Sm(SO4)(OH) (samarium hydroxysulfate) (P21/c, no. 14)
functional: r²SCAN
remark: 4f levels left out
energy above hull: 0.0 meV/atom
density: 4.91 g/cm³

NaEuAlH6 (F-43m)
functional: r²SCAN
energy above hull: 10 meV/atom
cohesive energy: 2.70 eV/atom
density: 3.57 g/cm³